Formula & Space group & Functional & Superconducting transition temperature for μ* = 0.10 without 4f moments [K] & Superconducting transition temperature for μ* = 0.16 without 4f moments [K] \\
\hline
Ho$_2$Pd$_2$Pb & P4/mbm & r2SCAN & 0.37 & 0.00 \\